## Ga4SnSb2Te in I-42m
r2SCAN+rVV10 and r2SCAN results
orientationally averaged clamped-ion permittivity: 15.64